| Crystal | Space group | System | Theory | Electronic heat capacity coefficient γ [mJ/(mol K²)] |
|---|---|---|---|---|
| tetragonal Ti₂In₅(100) | P4/mbm | 5.0 Å film | PBEsol+DMFT | 46.067 |